Simulation summary

1. PbFe2Cl6 (space group P-31m), in the PbMn2Cl6 lattice: PBEsol net magnetization 0.9 μB per atom
2. IrSi3As3 (space group Pmn2_1): r2SCAN net magnetization 0.0 μB per atom
3. HfOs2Ir2Ga3 (space group R3m): PBEsol net magnetization 0.0 μB per atom
4. MnCN2 (space group P6_3/mmc): r²SCAN+SOC (remark: not the ground state) net magnetization 1.2 μB per atom
5. InAlS2 (space group I-42d): r2SCAN net magnetization 0.0 μB per atom
6. Fe3Ni (space group Pm-3n): r2SCAN net magnetization 2.3 μB per atom
7. MgFeAg2 (space group Pmma): r2SCAN (remark: the magnetic order is undecided) net magnetization 0.7 μB per atom
8. half-Heusler MnIrSn: r²SCAN+D4 (remark: in its own antiferromagnetic order) net magnetization 0.0 μB per atom
9. Ge3MoN4 (space group P-3m1): r2SCAN net magnetization 0.0 μB per atom
10. Ba8Al16O31 (space group P1): r2SCAN net magnetization 0.0 μB per atom
11. FePt3 (space group Pmmn): r2SCAN net magnetization 1.1 μB per atom [experiment: FePt3 (disordered, Fm-3m): saturation moment per atom = 1 μB (disordered by plastic deformation, 24.9 at.% Fe)]
12. HgMnCl4 (space group R-3m): r²SCAN+U+rVV10 net magnetization 0.8 μB per atom
13. La2ZnTiO6 (space group P21/c): HSE06 net magnetization 0.0 μB per atom
14. MnPd2Sn (space group Fm-3m): optB86b-vdW+SOC net magnetization 1.0 μB per atom [experiment: saturation moment per atom = 1.05 μB]
15. Nb2Se3S3 (space group P-1): r2SCAN net magnetization 0.0 μB per atom
16. BaAs2P (space group C2/m): r²SCAN+rVV10 net magnetization 0.0 μB per atom